LaO6TaZr (P-31c, trigonal) / r2SCAN+D3(BJ)-ATM / lowest optical phonon frequency at Γ (imaginary shown as negative): 71.16 1/cm / average high-frequency dielectric constant: 4.198 / static refractive index n(0) averaged over directions: 2.049 / refractive index difference n_e − n_o: -0.175
Cu4Mg3Sn (I4/mmm, tetragonal) / hybrid DFT (HSE06) / lowest optical phonon frequency at Γ (imaginary shown as negative): 66.19 1/cm
AgO3Se (P21/m, monoclinic), (001) in-plane biaxial strain of +4.5% / DFT (r2SCAN) / lowest optical phonon frequency at Γ (imaginary shown as negative): -280.2 1/cm
CdMg2S2Se (R3m, rhombohedral), P = 2 GPa / DFT (r2SCAN) / lowest optical phonon frequency at Γ (imaginary shown as negative): 42.48 1/cm
Mg2PbZnTe4 (Cm) / PET-OMAD-S (machine-learned potential) / lowest optical phonon frequency at Γ (imaginary shown as negative): 30.33 1/cm
CuAu-type CuGaSe2 / BEEF-vdW / lowest optical phonon frequency at Γ (imaginary shown as negative): 68.40 1/cm
C40H60N2O6 (P-1, triclinic) / rVV10 / lowest optical phonon frequency at Γ (imaginary shown as negative): 42.81 1/cm
B3As2Sb (Imm2) / DFT (r2SCAN) / lowest optical phonon frequency at Γ (imaginary shown as negative): 148.1 1/cm / average κ_L at room temperature: 285.8 W/(m K) / Tr(κ_L)/3 at room temperature with zero isotopic mass variance: 358.5 W/(m K)
AsBeNa (P63/mmc, hexagonal), (10-10) in-plane biaxial strain of -2% / DFT (r2SCAN) / lowest optical phonon frequency at Γ (imaginary shown as negative): 71.97 1/cm / average high-frequency dielectric constant: 7.137 / static refractive index n(0) averaged over directions: 2.671
Cd2Hg2SeTe3 (P3m1, trigonal) / PET-OMat-S (machine-learned potential) / lowest optical phonon frequency at Γ (imaginary shown as negative): 20.20 1/cm
K2RbErI6 (R3) / DFT-PBEsol / lowest optical phonon frequency at Γ (imaginary shown as negative): 24.04 1/cm
Al5InSb6 (C222, orthorhombic) / DFT-PBEsol / lowest optical phonon frequency at Γ (imaginary shown as negative): 47.20 1/cm / average κ_L at room temperature: 17.34 W/(m K) / Tr(κ_L)/3 at room temperature with zero isotopic mass variance: 17.49 W/(m K)
NaGeO6I (P312), -3% biaxial strain in the (0001) plane / AM05 / lowest optical phonon frequency at Γ (imaginary shown as negative): 146.8 1/cm
In2O3 (Pbcn) / DFT (r2SCAN) / lowest optical phonon frequency at Γ (imaginary shown as negative): 95.95 1/cm / average high-frequency dielectric constant: 4.678 / static refractive index n(0) averaged over directions: 2.163 [expt.: In2O3 (Ia-3): electronic permittivity 4.08 (single crystal), refractive index 1.958]
Sc2YAl2N5 (R3m), +1.5% biaxial strain in the (0001) plane / hybrid DFT (HSE06) / lowest optical phonon frequency at Γ (imaginary shown as negative): 113.0 1/cm
Ag3AuCsP2Rb (Cm, monoclinic) / DFT-PBEsol / lowest optical phonon frequency at Γ (imaginary shown as negative): 34.11 1/cm
As3KMg4 (R-3m, rhombohedral) / DFT (r2SCAN) / lowest optical phonon frequency at Γ (imaginary shown as negative): 68.95 1/cm
AlGa3Te6 (P1, triclinic) / DFT-PBEsol / lowest optical phonon frequency at Γ (imaginary shown as negative): 35.83 1/cm
O6P2Sr (P-31m, trigonal) / DFT (r2SCAN) / lowest optical phonon frequency at Γ (imaginary shown as negative): 134.2 1/cm / average high-frequency dielectric constant: 2.987 / static refractive index n(0) averaged over directions: 1.728 / refractive index difference n_e − n_o: -0.052 [expt.: O6P2Sr (amorphous): refractive index 1.5614 (at 546 nm)]
HgS (Pmmn, orthorhombic) / DFT-PBEsol / lowest optical phonon frequency at Γ (imaginary shown as negative): 18.14 1/cm
Br6Ca2Sr (P-62m, hexagonal) / DFT (r2SCAN) / lowest optical phonon frequency at Γ (imaginary shown as negative): -75.90 1/cm
MgRuZn (Imma, orthorhombic) / DFT-PBEsol / lowest optical phonon frequency at Γ (imaginary shown as negative): 90.18 1/cm / λ_e-ph: 0.404 / electron mean free path at room temperature: 8.286 nm
AlAs2Ga (P3m1, trigonal) / DFT (r2SCAN) / lowest optical phonon frequency at Γ (imaginary shown as negative): 64.61 1/cm / average κ_L at room temperature: 44.33 W/(m K) / phonon thermal conductivity perpendicular to the c-axis at room temperature: 47.93 W/(m K) / Tr(κ_L)/3 at room temperature with zero isotopic mass variance: 45.19 W/(m K) [expt.: Al0.5Ga0.5As (alloy, F-43m): thermal conductivity 11 W/(m K) (alloy)]
Se4Te2W3 (P-3m1, trigonal), keeping the Zr3Se4Te2 lattice / r2SCAN+rVV10 / lowest optical phonon frequency at Γ (imaginary shown as negative): 10.89 1/cm